Calculated properties

With hybrid DFT (HSE06), we obtain for the point defect Pt_Si in beta-silicon nitride a FWHM at 300 K of the luminescence from hole capture by a centre of charge -2 of 0.64 eV.
Calculations on CaMg₂Bi₂ [P3̄m1] with hybrid DFT (HSE06) yield a ΔH_f of -0.68 eV atom⁻¹.
With SevenNet-l3i5 (machine-learned potential), we obtain for Ta8Co [I4/mmm] a mean atomic volume of 17.4 Å³/atom.
With DFT (r2SCAN), we obtain for CeIrAsN [P4/nmm] a ΔH_f of -1.16 eV atom⁻¹.
Calculations on Ca₂CuIrN₂ [Pmmm] with DFT (r2SCAN) yield a ratio of absorption cross-section to particle volume for a small sphere suspended in water at wavelengths of 400 to 700 nm of 22 μm²/μm³ and a ratio of absorption cross-section to particle volume for a small sphere suspended in water at wavelengths of 700 to 1350 nm of 5.8 μm²/μm³.
Calculations on PdAuAgCu [P4mm] with hybrid DFT (HSE06) yield a lowest q = 0 optical phonon frequency ν_opt (minus sign if imaginary) of 80.63 cm-1.
With hybrid DFT (HSE06), we obtain for the point defect N_O in Ba₂SrO₃ [Immm] (site 2d at 0.5 0 0.5) an acceptor ionization energy (−1/0) of 2.18 eV and a (−1/0) level's depth below the conduction band minimum of 1.36 eV.
Calculations on LaMg₁₀Zn₂ [Fmmm] with DFT (r2SCAN) yield a 5d orbital population per La atom (occupied states) of 3.3, an E_F-referenced center of mass of the occupied La 5d partial DOS of -1.30 eV, a 4f orbital population per La atom (occupied states) of 0.1, an E_F-referenced center of mass of the occupied La 4f partial DOS of -0.95 eV, a 3d orbital population per Zn atom (occupied states) of 10 and an E_F-referenced center of mass of the occupied Zn 3d partial DOS of -7.48 eV.
Experimentally, Ni2Si (Pnma) has a plasma energy of 2.4 eV (optical). Calculations on dinickel silicide [Pmmn] with DFT (r2SCAN) yield a plasma frequency ω_p of 4.28 eV, an rms band velocity at the Fermi level of 4.61 ×10⁵ m/s, a ρ_0 × λ of 13.0 ×10⁻¹⁶ Ω m², a minimum unscreened plasma frequency of 2.91 eV, a maximum plasma frequency of 5.13 eV and a ρ_0λ along the best axis of 10.1 ×10⁻¹⁶ Ω m².
Calculations on silver indium tungstate [P2/c] (at 300 K) with DFT (r2SCAN) yield a κ_L of 2.2 W m-1 K-1, a phonon thermal conductivity of the isotopically pure crystal of 2.2 W m-1 K-1, a lattice thermal conductivity of a polycrystal with 100 nm grains of 1.9 W m-1 K-1, a thermal diffusivity of the lattice of 0.90 mm²/s, a ρc_v of 2.49 MJ/(m³ K) and an anharmonic phonon line width in % of frequency (heat-capacity-weighted average) of 2.2.
With DFT (r2SCAN), we obtain for Ca₂ScAlS₅ [Cmc2₁] an energy above the convex hull of 28 meV per atom, an atomization energy per atom of 4.99 eV atom⁻¹ and a mass density of 2.73 g cm⁻³.
Calculations on CaYCuS₃ [Pnma] with DFT (r2SCAN) yield an effective mass of electrons of 0.72 m0.